{"compound": "Rb₃NpGe₂O₈", "space_group": "C2/m", "method": "r2SCAN+U", "on-site magnetic moment m_Np [Bohr magnetons]": 1.82}
{"compound": "FrN₄", "space_group": "P6/mmm", "method": "r2SCAN+rVV10", "on-site magnetic moment m_N [Bohr magnetons]": 0.07}
{"compound": "LaCoRuGa₂", "space_group": "I4̄m2", "method": "r²SCAN", "on-site magnetic moment m_La [Bohr magnetons]": 0.11, "on-site magnetic moment m_Co [Bohr magnetons]": -0.75, "on-site magnetic moment m_Ru [Bohr magnetons]": 0.31}
{"compound": "Ni₃AuC", "space_group": "Pm3̄m", "method": "r²SCAN", "on-site magnetic moment m_Ni [Bohr magnetons]": 0.27, "on-site magnetic moment m_C [Bohr magnetons]": 0.06}
{"compound": "MnNi₁₂Sn₃", "space_group": "P4/mmm", "method": "r²SCAN", "on-site magnetic moment m_Mn [Bohr magnetons]": 3.60}
{"compound": "La6In2Sb", "space_group": "P-62m", "method": "r²SCAN", "on-site magnetic moment m_In [Bohr magnetons]": -0.10}
{"compound": "Sr₂MnReO₆ double perovskite", "method": "r2SCAN+U", "on-site magnetic moment m_Mn [Bohr magnetons]": 4.13, "on-site magnetic moment m_Re [Bohr magnetons]": -0.36}
{"compound": "AgCrI₄", "space_group": "C2/m", "method": "r2SCAN+U+rVV10", "on-site magnetic moment m_Cr [Bohr magnetons]": 3.29}
{"compound": "Fe₃Co₂Ir", "space_group": "Cmmm", "method": "r²SCAN", "on-site magnetic moment m_Ir [Bohr magnetons]": 0.88}
{"compound": "Tl₃Cr₂PuSe₆", "space_group": "C2/m", "method": "r2SCAN+rVV10", "on-site magnetic moment m_Cr [Bohr magnetons]": 3.01, "on-site magnetic moment m_Pu [Bohr magnetons]": 4.78}
{"compound": "Sc₅Co₂Ag", "space_group": "I4/mcm", "method": "r²SCAN", "on-site magnetic moment m_Co [Bohr magnetons]": 0.66}
{"compound": "Fe3Rh4Zn", "space_group": "Pmmm", "method": "r²SCAN", "on-site magnetic moment m_Zn [Bohr magnetons]": -0.04}